1. Tl2Ra2Ca2Cu3O10 (Imm2): HSE calculated bandgap 0.0 eV
2. Tl2RhNp3O12 (P1): HSE calculated bandgap 1.4 eV
3. Bi3TlTe2I6 (C2): HSE06 with spin-orbit coupling calculated bandgap 1.0 eV
4. TiHfYKO6 (P2_1/c): HSE calculated bandgap 3.2 eV